Computed values

Crystal; Symmetry; Case; Theory; Result
FeW3B3; Cmcm; -; DFT (r2SCAN); "D(EF) with spin-orbit interaction 0.35 per eV per atom; cohesive energy including spin-orbit coupling 6.93 eV/atom"
Fe2O3; Pna21; -; r²SCAN+U; minimum iron–oxygen bond distance d_min 1.87 Å
tetragonal Pd4Se(100) with an α-Pt2Si(112) overlayer; -; -; r²SCAN+rVV10; "work of interfacial separation 3.48 J/m2; minimum interfacial distance 2.27 Å"
Be2Cd3S4Se; R3m; -; DD-RSH-CAM+SOC; theoretical lowest direct band-gap energy E_dir 2.041 eV
InPt2Pr2; P4/mbm; (100) surface; DFT-PBEsol; surface energy σ 1.18 J/m2
SnMgCu2Te4; I-4; H_i; hybrid DFT (HSE06); "(+1/0) thermodynamic transition level above the valence band edge 0.69 eV; (+1/0) thermodynamic transition level below the conduction band edge 0.02 eV"
Sn2Cu2Sr3Se8; Fdd2; temperature: 300; Boltzmann equation in PET-MAD, on a structure that the potential relaxed and DFT didn't; mode-averaged relative phonon linewidth ⟨Γ/ω⟩ (MLFF + BTE, 300 K) 8.67 %
ordered Mg0.2Zn0.8Cu3; P4/mmm; -; DFT (r2SCAN); density of states at the Fermi energy 0.27 per eV per atom
Sn2Na5; R-3m; -; r²SCAN+rVV10; bulk modulus B0 22 GPa
c-BN(111)A with a rhombohedral B(10-11) overlayer, coincidence cell 4; -; -; r²SCAN+rVV10; "work of interfacial separation 4.99 J/m2; minimum interfacial distance 1.43 Å; interface dipole Δ -1.86 eV"
RhCrCuSe4; Imma; -; DFT (r2SCAN); "electric field gradient (EFG) Vzz at copper nuclei -0.06 ×10²¹ V/m²; (Vxx − Vyy)/Vzz at the Cu site 0.49; Cu quadrupolar coupling constant CQ (absolute value) 0.320 MHz; max. NQR freq. (Cu) 0.166 MHz; electric field gradient (EFG) Vzz at chromium nuclei 0.61 ×10²¹ V/m²; (Vxx − Vyy)/Vzz at the Cr site 0.43"
IrGaS; Pmn21; (011) surface, outermost layer Ga, subsurface S, from the bulk band edges; hybrid DFT (HSE06); surface ionization potential 5.80 eV